Computed values

crystal  space group  case  method  remark  result  experiment
Ra2H2Te  No. 139  -  r²SCAN shifted to the HSE06 gap + SOC  -  refractive index for 589 nm light polarised normal to the c axis 2.39; refractive index at 589 nm for light polarized along c 2.43  -
In2AuPd2  No. 36  -  r²SCAN  -  theoretical electronic band gap 0.0 eV  -
ordered AgInTe0.5Se1.5  No. 5  vacancy on the Ag sublattice (V(Ag))  HSE  -  acceptor ionization energy (−/0) 0.05 eV; acceptor level (−/0) below Ec 0.88 eV  -
AuPtTi6  No. 200  -  HSE  -  theoretical electronic band gap 0.0 eV  -
IrYF7  No. 14  (100) face, terminated by F over F, from the bulk band edges  HSE  -  conduction band minimum below the vacuum level 7.0 eV  -
PuRbGeSe3  No. 11  -  r²SCAN+rVV10  -  effective density of states in the valence band at 300 K 3.5e+20 cm^-3; splitting between the top valence band and the next same-spin band 0.00 eV; ΔE to VB top of opposite spin 0.67 eV  -
BiYO4  No. 13  absolute temperature 600 K  r²SCAN  -  50% quantile of the κL-weighted phonon frequency distribution for a 100 nm grain size 82 1/cm; 90% quantile of the κL-weighted phonon frequency distribution for a 100 nm grain size 392 1/cm  -
ZnCu2SiSe4  No. 31  -  r²SCAN + SOC  The undoped crystal's own electrons and holes change the coefficient by 10 μV/K or more up to 10¹⁸ per cm³ at 900 K, and the second set's often at heavier doping and lower temperature too. Those values hang on the gap, and on giving electrons and holes the same relaxation time. r2SCAN usually makes a gap too narrow. HSE06 gives these bands a gap of 1.64 eV  relaxation-time-normalized electrical conductivity of the undoped crystal parallel to the a axis at 600 K 0.00074 ×10¹⁸ per Ω m s; relaxation-time-normalized electrical conductivity of the undoped crystal parallel to the a axis at 900 K 0.026 ×10¹⁸ per Ω m s; intrinsic b-axis conductivity normalised by the relaxation time τ at 600 K 0.00046 ×10¹⁸ per Ω m s; intrinsic b-axis conductivity normalised by the relaxation time τ at 900 K 0.016 ×10¹⁸ per Ω m s; intrinsic σ/τ along c at 600 K 0.00053 ×10¹⁸ per Ω m s; intrinsic σ/τ along c at 900 K 0.018 ×10¹⁸ per Ω m s  -
NiAs-type IrSb  -  (21-30) face  GGA-PBEsol  -  γ_surf 1.2 J/m^2  -
ordered Sr0.5Ca0.5ZnF4  No. 82  (101) face, terminated by SrF over F, from the bulk band edges  HSE  -  surface ionization energy 8.2 eV  -
Zr3PuCa4N8  No. 166  -  r²SCAN  -  magnetization M 0.2 Bohr magnetons per atom  -
Au2Nb  No. 63  -  BEEF-vdW  -  electronic DOS in a window of about ±0.2 eV centered on the Fermi energy 0.549 states/eV per atom  -
NiTi3Zr3As2  No. 189  -  r²SCAN  -  magnetization M 0.0 Bohr magnetons per atom  -
interfacial fluorine interstitial in the CoSi2(001)/Si0.5Ge0.5(001) contact  -  areal density 0.81 × 10¹⁴ cm⁻²  r²SCAN  another sort of site lies lower; the contact is strongly strained; an idealized interface; this method failed its lab check  segregation energy from bulk Si0.5Ge0.5 -0.94 eV; segregation energy from bulk CoSi2 -2.21 eV  -
Ba2PdO2F2  I4/mmm  -  r²SCAN  -  dNN(Pd–O) 2.08 Å; dNN(Ba–F) 2.63 Å  -
Hf3SiO8  No. 121  (001) face, terminated by 2 O over 2 Hf, from the bulk band edges  HSE  -  surface ionization energy 8.9 eV  -
UYSr2O6  No. 14  -  r²SCAN+U  -  splitting between the top valence band and the next same-spin band 0.00 eV; ΔE to VB top of opposite spin 1.34 eV  -
CrTi5Se6  No. 162  -  GGA-PBEsol  doubtful: the cell and its end members may not have kept one structure  energy relative to the composition-weighted average of TiSe and CrSe in their P63/mmc forms 30.19 meV per atom  -
NbZrSr2O6  No. 225  -  r²SCAN  -  B0 177 GPa  -
Ga4InAg3Sr2  No. 115  -  r²SCAN  -  B0 60 GPa  -
Al7In24SbN32  No. 1  (1-10) face  r²SCAN  -  γ_surf 1.4 J/m^2  -
Bi4CaO9  No. 13  -  r²SCAN  -  total (electronic + ionic) dielectric constant 26  -
Sc2Cs3Br9  No. 194  -  r²SCAN+rVV10  -  convex hull distance ΔE_hull 0.0 meV per atom; cohesive energy 3.80 eV per atom; D_calc 4.20 g cm⁻³  -
Pd2Nb3  No. 139  -  PET-OMAD-S (machine-learned potential)  -  V/N 16 Å^3/atom  -
In3AlP4  I-42m  Pb substituting for In (site 1 of 2), 1 in 12  r²SCAN  -  lattice parameter a 5.818 Å; c-axis length 11.62 Å; mean distance between the dopant and its 4 nearest neighbours 2.705 Å; atomic volume change ΔΩ/Ω0 1.372 %  -
ordered InAs0.5P0.5  No. 115  neutral vacancy on the As sublattice (V(As)), in the arsenic-rich limit  r²SCAN+rVV10  -  formation energy before relaxation 3.03 eV; change in net magnetic moment 0.9 μB  -
Co4Cu3BiO12  No. 204  -  r²SCAN+U shifted to the HSE06 gap  -  long-wavelength index of refraction 2.82; electronic part of the relative permittivity (εel) 7.97; index of refraction at 589 nm 3.20; photon energy hν at the 1 per micron onset of direct absorption 2.16 eV; theoretical absorption threshold measured from the band-gap energy 0.42 eV; photon energy hν at the 10 per micron onset of direct absorption 2.70 eV  -
La2Rh2Bi  P4/mbm  -  r²SCAN  -  minimum Rh–Rh interatomic distance 2.89 Å; dNN(La–Rh) 2.91 Å; dNN(Rh–Bi) 3.05 Å  -
In0.65Sc0.35NbO4  No. 13  substitutionally disordered alloy  HSE  -  bandgap calculated with spin–orbit coupling (SOC) 4.90 eV; theoretical minimum vertical gap between the valence and conduction bands 5.04 eV; theoretical band gap bowing parameter 0.95 eV  -
chalcopyrite AlAgSe2  No. 122  Ag-site Lu (Lu(Ag)), 1/8 substitution  WC  -  theoretical largest energy gap near the Fermi level 1.050 eV; theoretical energy gap between occupied and unoccupied states 0.000 eV  undoped AlAgSe2 (chalcopyrite, I-42d): band gap 2.55 eV
Sc7NiBr12  No. 148  (11-20) face, terminated by Br over Br, Br and Sc, from the bulk band edges  r²SCAN+rVV10  -  conduction band minimum below the vacuum level 3.7 eV  -
VCu3Se2S2  No. 35  holes  HSE06 + SOC  -  maximum PF/τ at 300 K with a Seebeck coefficient of at least 100 μV/K in magnitude 12 ×10¹⁰ W/(m K² s)  -